Simulation summary

## ScCoNi in Imma, #74
r2SCAN meta-GGA results
unscreened Drude plasma frequency ħω_p: 3.44 eV
minimum principal-axis bare plasma energy ħω_p,min: 3.27 eV
lowest plasmon energy: 10.13 eV
−Re(ε)/Im(ε) at a wavelength of 633 nm: 0.27
solar absorptivity of the opaque material: 37 %
daylight transmittance of a 10 nm film: 20 %